First-principles data

Task: estimate the DFT-r2SCAN result for Ir3Si [I4/mcm].
Answer: volume of the conventional unit cell (16 atoms) 219.4 Å³

Q: What does PBE+D3(BJ) give for trigonal SSeSi [P3m1]?
A: The volume of the conventional unit cell is 57.86 Å³ and the number of atoms in the cell is 3.

Task: estimate the r2SCAN+rVV10 result for trigonal BrIrLa [P-3m1].
Answer: volume of the conventional unit cell 173.0 Å³ and number of formula units Z 2

Q: What does DFT-HSE06 give for tetragonal AsBi2Ga3 [P4/mmm]?
A: The volume of the conventional unit cell is 139.7 Å³ and the number of formula units Z is 1.

Task: estimate the DFT (LDA) result for trigonal NiPd2Si6 [P-3m1].
Answer: volume of the conventional unit cell (Z = 1) 132.6 Å³

Q: What does DFT-HSE06 give for tetragonal Al5PtTi [P4/mmm]?
A: The volume of the conventional unit cell is 114.1 Å³, the number of formula units Z is 1 and the volume per atom is 16.30 Å³.

Task: estimate the HSE12s result for Zr2TiGa3 [P4/mmm].
Answer: volume of the conventional unit cell 107.5 Å³ and number of atoms in the cell 6

Task: estimate the DFT (LDA) result for cubic boron arsenide.
Answer: volume of the conventional unit cell (8 atoms) 107.0 Å³ and volume per atom 13.37 Å³

Task: estimate the DFT-r2SCAN result for orthorhombic BeMgSe2 [Pna2_1].
Answer: volume of the conventional unit cell 342.1 Å³ and number of atoms in the cell 16

Q: What does DFT-r2SCAN give for triclinic AgO8P2Rh [P-1]?
A: The volume of the conventional unit cell (12 atoms) is 144.7 Å³.

Task: estimate the BLYP result for CsLuSSe [R3m].
Answer: volume of the conventional unit cell (hexagonal axes, 12 atoms) 381.4 Å³

Q: What does DFT-r2SCAN give for La2GaP [Cmcm]?
A: The volume of the conventional unit cell is 458.4 Å³ and the number of atoms in the cell is 16.

Q: What does PET-OMat-S+D3(BJ) (machine-learned potential) give for lanthanum hafnate pyrochlore?
A: The volume of the conventional unit cell is 1241 Å³ and the number of atoms in the cell is 88.

Task: estimate the DFT-HSE06 result for monoclinic ordered Ca2AsCl0.5I0.5 [C2/m].
Answer: volume of the conventional unit cell (16 atoms) 466.1 Å³ and volume per atom 29.13 Å³

Task: estimate the TM result for trigonal AsIn4NP2 [P3m1].
Answer: volume of the conventional unit cell (8 atoms) 187.0 Å³

Q: What does r2SCAN+rVV10 give for NaLiSnTe2 [P4/nmm]?
A: The volume of the conventional unit cell is 277.6 Å³, the number of atoms in the cell is 10 and the volume per atom is 27.76 Å³.